Simulation summary

We ran PBE on EuMnO2 in R-3m (remark: not the ground state) and found that its unit-cell volume (hexagonal axes) is 162.8 Å³ and its number of formula units Z is 3. When Ga3AlN3As in Cm is calculated with PET-OMAD-S (machine-learned potential), the unit-cell volume (Z = 2) is 214.8 Å³ and the volume per atom is 13.42 Å³. When Sc3CdGa2 in P4/mmm is calculated with PBEsol, the unit-cell volume is 114.5 Å³, the number of atoms in the cell is 6 and the volume per atom is 19.08 Å³. We ran r2SCAN on Ti5In3 in Cmmm and found that its unit-cell volume (16 atoms) is 302.9 Å³.